Y₁₅C₁₉ (P4/mnc) by r2SCAN meta-GGA -> average volume per atom 15.2 Å^3/atom
Sc2GaTe (Cmcm) by r2SCAN meta-GGA -> 44 component of the elastic stiffness tensor in Voigt notation 38.5 GPa, 55 component of the elastic stiffness tensor in Voigt notation 79.9 GPa, 66 component of the elastic stiffness tensor in Voigt notation 42.6 GPa
NiPS (P2₁/c) by r2SCAN meta-GGA -> Ni magnetic moment 0.68 μB, P magnetic moment 0.04 μB, S magnetic moment 0.08 μB
Hf₃Pd₂Pt (P2₁/m) by r2SCAN meta-GGA -> worst-axis ρ0λ 23.5 ×10⁻¹⁶ Ω m²